Formula, Symmetry, System, Theory, Result
ScZr2Pd3, P4/mmm, -, r2SCAN meta-GGA, Vzz(Sc) -0.08 ×10²¹ V/m²; Sc-site field-gradient asymmetry parameter 0.00; abs(CQ) for Sc 0.419 MHz; max. NQR freq. (Sc) 0.090 MHz; Vzz(Zr) -0.33 ×10²¹ V/m²; Zr-site field-gradient asymmetry parameter 0.00
Nb2W3, I4/mmm, (105) surface, r2SCAN meta-GGA, work function φ 4.68 eV
HfNiIrIn, F-43m, -, HSE06 hybrid DFT, max. abs. magnetic moment per Ni atom (within atomic spheres) 0.98 Bohr magnetons
SrCaZnSbAs, Cmc21, -, r²SCAN+rVV10 shifted to the HSE06 gap, calculated optical absorption onset relative to Eg 0.27 eV; direct optical absorption onset E_onset at 10 μm⁻¹ 2.30 eV; direct contribution to the absorption coefficient at 589 nm 7.4 per μm; limiting efficiency of a 0.5-micrometre-thick solar cell based on the direct absorption spectrum 24.1 %